First-principles data

Within r²SCAN+D3(BJ), a 2D sheet of HfSTe (space group P21/m, no. 11) (layer count 1) is found to have an energy of cleavage of 0.28 J m-2. A 2D sheet of Hf3Se8Ti (space group R-3m, no. 166) (layer count 1) was studied in HSE06+D3, where its energy of cleavage equals 0.23 J m-2. A sheet of Cr2Te2BrI (space group Pmm2) (1 layer) was studied in r²SCAN+D3(BJ), where its energy of cleavage equals 0.30 J m-2. Within rVV10, a sheet of CoSe2 (space group P-3m1) (2 layers) is found to have an energy of cleavage of 0.79 J m-2. Within rVV10, a 2D sheet of niobium oxide dibromide (space group C2, no. 5) (layer count 2) is found to have an energy of cleavage of 0.31 J m-2. Within r²SCAN+D3(BJ)+SOC, a 2D sheet of MoS3SeV (space group Cm, no. 8) (layer count 2) is found to have an energy of cleavage of 0.51 J m-2. A sheet of Bi2SSeI2 (space group Pm) (2 layers) was studied in HSE06+D3, where its energy of cleavage equals 0.15 J m-2. A 2D sheet of Br2NbSe2 (space group C2/m, no. 12) (layer count 2) was studied in r²SCAN+D3(BJ)-ATM, where its energy of cleavage equals 0.22 J m-2. Within rVV10, a 2D sheet of PbTe2Zn (space group P3m1, no. 156) (layer count 2) is found to have an energy of cleavage of 0.35 J m-2. Within rVV10, a 2D sheet of astatine (space group Cmce, no. 64) (layer count 2) is found to have an energy of cleavage of 0.32 J m-2. A 2D sheet of S5SeSn3 (space group P31m, no. 157) (layer count 2) was studied in rVV10, where its energy of cleavage equals 0.37 J m-2. A 2D sheet of Nb2S6Se4Sn3 (space group Cm, no. 8) (layer count 2) was studied in r²SCAN+D3(BJ), where its energy of cleavage equals 0.34 J m-2. Within rVV10, a sheet of Mo2S3Te (space group C2/m) (3 layers) is found to have an energy of cleavage of 0.47 J m-2. A sheet of HfVS2Se2 (space group Cm) (2 layers) was studied in r²SCAN+D3(BJ)-ATM, where its energy of cleavage equals 0.30 J m-2. A 2D sheet of InSnTe (space group R-3m, no. 166) (layer count 2) was studied in r²SCAN+D3(BJ), where its energy of cleavage equals 0.24 J m-2. Within rVV10, a sheet of Ta2W2S7Se (space group Cm) (1 layer) is found to have an energy of cleavage of 0.46 J m-2. A 2D sheet of copper(II) carbodiimide (space group Cmcm, no. 63) (layer count 1) was studied in rev-vdW-DF2, where its energy of cleavage equals 0.48 J m-2. A 2D sheet of RhSbSe4 (space group C2/m, no. 12) (layer count 3) was studied in r²SCAN+D3(BJ), where its energy of cleavage equals 0.40 J m-2. Within rVV10, a 2D sheet of hafnium tungstate (space group P-3m1, no. 164) (layer count 3) is found to have an energy of cleavage of 0.57 J m-2. A 2D sheet of MgO3Sn2 (space group Pmmn, no. 59) (layer count 1) was studied in r²SCAN+D3(BJ), where its energy of cleavage equals 0.35 J m-2. A 2D sheet of InS3Si (space group P-31m, no. 162) (layer count 1) was studied in PET-MAD-S 1.6+D3(BJ) (machine-learned potential), where its energy of cleavage equals 0.31 J m-2. Within r²SCAN+D3(BJ), a 2D sheet of CaI4Sr (space group P2/m, no. 10) (layer count 1) is found to have an energy of cleavage of 0.16 J m-2. Within rVV10, a 2D sheet of copper germanate (space group C2/m, no. 12) (layer count 1) (remark: not the ground state) is found to have an energy of cleavage of 0.49 J m-2. A 2D sheet of platinum ditelluride (space group P63mc, no. 186) (layer count 2) was studied in rVV10, where its energy of cleavage equals 0.58 J m-2. Within MACE-MPA-0+D3(BJ) (machine-learned potential), a sheet of ZrTeS4 (space group P2/m) (3 layers) is found to have an energy of cleavage of 0.27 J m-2. A 2D sheet of PdPtSeTe3 (space group P3m1, no. 156) (layer count 2) was studied in rVV10, where its energy of cleavage equals 0.85 J m-2. A 2D sheet of ITeV (space group P21/m, no. 11) (layer count 1) was studied in HSE06+D3, where its energy of cleavage equals 0.23 J m-2. Within r²SCAN+rVV10, a 2D sheet of Mn2S6Ti (space group C2/m, no. 12) (layer count 1) is found to have an energy of cleavage of 0.30 J m-2. Within LDA, a 2D sheet of S2Se4Sn3 (space group C2/m, no. 12) (layer count 1) is found to have an energy of cleavage of 0.21 J m-2. A 2D sheet of Br3LiSn (space group Cmc21, no. 36) (layer count 2) was studied in LDA, where its energy of cleavage equals 0.17 J m-2. Within r²SCAN+D3(BJ), a sheet of ZrPtSSe3 (space group Pm) (1 layer) is found to have an energy of cleavage of 0.41 J m-2. Within r²SCAN+D3(BJ), a sheet of Mo2VSe5Te (space group Cm) (1 layer) is found to have an energy of cleavage of 0.44 J m-2.